compound & symmetry & measured & method & E_f [eV/atom] \\
\hline
RbBO2 & R-3c, no. 167 & formation enthalpy = -971 kJ/mol (298 K) & PET-OMATPES (a learned potential that was trained on r²SCAN), at its own relaxed structure and not DFT's & -2.46 \\